Calculated properties

Task: estimate the PBEsol result for rhombohedral Zn₄S₃Te (R3m, rhombohedral).
Answer: E_f -0.7 eV atom⁻¹

Task: estimate the r2SCAN+U result for monoclinic CuCd(SeO₃)₂ (P2₁/c, monoclinic).
Answer: E_f -1.1 eV atom⁻¹

Task: estimate the LDA result for beta-magnesium molybdate (C2/m, monoclinic).
Answer: E_f -2.6 eV atom⁻¹
When it is measured, the formation enthalpy is -329.9 kcal/mol (298 K).

Q: What does r2SCAN give for Mg4OSe3 (Pmn21)?
A: The E_f is -1.8 eV atom⁻¹.

Q: What does vdW-DF-C09 give for orthorhombic PdNO₂F₆ (Cmmm, orthorhombic) (remark: doubtful: it includes the strain energy of another functional's geometry)?
A: The E_f is -1.1 eV atom⁻¹.

Task: estimate the r2SCAN result for monoclinic chlorate of potash.
Answer: E_f -0.8 eV atom⁻¹
Experimentally, it has a formation enthalpy of -0.82444 eV/atom (298.15 K).

Q: What does PBEsol give for tetragonal BaAgAsS₄ (I4̄, tetragonal) (remark: doubtful: it relaxed to a cell whose proportions differ from the given one's by over 8%)?
A: The E_f is -0.6 eV atom⁻¹.

Q: What does rev-vdW-DF2 give for rhombohedral GePbC₃ (R3̄m, rhombohedral)?
A: The E_f is 1.3 eV atom⁻¹.

Task: estimate the WC result for monoclinic lutetium hafnium titanium nitride (LuHfTi₂N₄) (P2/m, monoclinic) (remark: doubtful: it includes the strain energy of another functional's geometry).
Answer: E_f -2.1 eV atom⁻¹

Q: What does OFR2 give for cubic copper silicide (CuSi₂) (Fm3̄m, cubic)?
A: The E_f is 0.2 eV atom⁻¹.

Q: What does MACE-MPA-0 (machine-learned potential) give for monoclinic CaBiS₂Cl (C2/m, monoclinic)?
A: The E_f is -1.4 eV atom⁻¹.

Q: What does r2SCAN give for PrMoO4Cl (P21/c)?
A: The E_f is -2.7 eV atom⁻¹.

Q: What does r2SCAN give for LaHO (P4/nmm)?
A: The E_f is -2.4 eV atom⁻¹.

Q: What does r2SCAN give for tetragonal calcium nickel silicide (Ca₇Ni₄Si₁₃) (P4/m, tetragonal)?
A: The E_f is -0.5 eV atom⁻¹.

Q: What does r2SCAN+U give for monoclinic V₂OF₄ (C2/c, monoclinic)?
A: The E_f is -3.0 eV atom⁻¹.

Task: estimate the r2SCAN+rVV10 result for kawazulite (Bi₂Te₂Se).
Answer: E_f -0.3 eV atom⁻¹
As measured, it has a formation enthalpy of -112 kJ/mol.